First-principles data

self-consistent phonons (a learned potential corrected by r2SCAN, on DFT's structure as the potential relaxed it when warm) predicts that CsGdF4 [Pnma] (temperature: 800) has a S_vib (800 K, SCPH, r2SCAN-corrected MLIP) of 321.0 J/(mol K), a SCPH stabilisation temperature with a machine-learned force field corrected to the r2SCAN level of 0.0 K and a lattice anharmonicity σ at 800 K (SCPH with an r²SCAN-corrected force field, zero-point effects omitted) of 0.44.